When trigonal YGa4AlN6 in P3m1 is calculated with DFT-r2SCAN, the hole mass (harmonic mean over directions) is 0.680 m_e.
When rhombohedral Be3CdSeTe3 in R3m is calculated with DFT-r2SCAN, the hole mass (harmonic mean over directions) is 0.386 m_e.
We ran MS1 on tetragonal Rb2NaNbSe4 in I-42m and found that its hole mass (harmonic mean over directions) is 1.188 m_e.
We ran DFT-PBEsol on Pb2Sc2O5 in C2/m and found that its hole mass (harmonic mean over directions) is 1.357 m_e.
When GeSi7 in Cm (+0.8% biaxial strain in the (010) plane) is calculated with DFT-PBEsol, the hole mass (harmonic mean over directions) is 0.202 m_e, the energy relative to the unstrained cell is 1.601 meV/atom and the mean in-plane stress, positive in tension is 1.574 GPa.
We ran WC on MgHgTe2 in P3m1 and found that its hole mass (harmonic mean over directions) is 0.128 m_e.
We ran AM05 on trigonal CdHgZn2Te4 in P3m1 (remark: doubtful: the gap is so narrow that the bands may be inverted) and found that its hole mass (harmonic mean over directions) is 0.081 m_e.
We ran DFT-r2SCAN on monoclinic CsLiMgO2 in C2/m (remark: doubtful) and found that its hole mass (harmonic mean over directions) is 3.334 m_e.
When kesterite-type CZTS (at 4 GPa) is calculated with DFT-PBEsol (remark: doubtful: the gap is so narrow that the bands may be inverted), the hole mass (harmonic mean over directions) is 0.192 m_e.
We ran r2SCAN+D3(BJ)-ATM on monoclinic Mg2Cd2TeSe3 in Pm and found that its hole mass (harmonic mean over directions) is 0.395 m_e.
When NaIn2GaCl4 in P2/m is calculated with DFT-PBEsol (remark: doubtful), the hole mass (harmonic mean over directions) is 0.285 m_e.
When cubic Rb2ZnHgF6 in Fm-3m is calculated with DFT (LDA) (remark: doubtful), the hole mass (harmonic mean over directions) is 0.901 m_e.